Calculations on Bi2OSe2 (space group P4/nmm, No. 129) with full matrix elements in PBEsol, on HSE06's bands yield an electron mobility calculated with full electron–phonon matrix elements of 430 cm2/V·s.
Calculations on KZnP (space group P63/mmc) with full matrix elements in PBEsol, on HSE06's bands yield an electron mobility calculated with full electron–phonon matrix elements of 410 cm2/V·s.
Calculations on CdSc2O4 (space group Fd-3m, No. 227) with full matrix elements in PBEsol, on HSE06's bands yield an electron mobility calculated with full electron–phonon matrix elements of 190 cm2/V·s.